First-principles data

compound  space group  functional  result
CaPbI4  P2/m, monoclinic  PET-MAD-S 1.6+D3(BJ) (machine-learned potential)  volume of the unit cell 248.0 Å³; number of atoms in the cell 6
Ge2Se5  I41cd  r²SCAN+rVV10  volume of the unit cell 3084 Å³; number of atoms in the cell 112
Ag2AuTlTiS4  P-42m, tetragonal  r2SCAN  volume of the unit cell (Z = 1) 230.4 Å³
CaPbSn2O6  Pmm2, orthorhombic  SevenNet-l3i5 (machine-learned potential)  volume of the unit cell (Z = 1) 140.3 Å³; volume per atom 14.03 Å³
Ba3CaS4  Pmma  SevenNet-l3i5 (machine-learned potential)  volume of the unit cell 504.0 Å³; number of atoms in the cell 16; volume per atom 31.50 Å³
TlI-type SnS  -  HSE06  volume of the unit cell (8 atoms) 195.7 Å³
BaRh2Sn  R-3m, rhombohedral  optB88-vdW  volume of the unit cell (hexagonal axes, Z = 3) 302.4 Å³; volume per atom 25.20 Å³
VOF2  I41, tetragonal  r²SCAN+U  volume of the unit cell (32 atoms) 577.0 Å³